Within r2SCAN meta-GGA, Ti2VMoN2 (Imm2, No. 44) (uniaxial strain ∥ [001]: -1%) is found to have a longest Ti–X distance (X = first-shell neighbor) of 2.128 Å and a strain averaged over the two transverse directions of 0.247 %.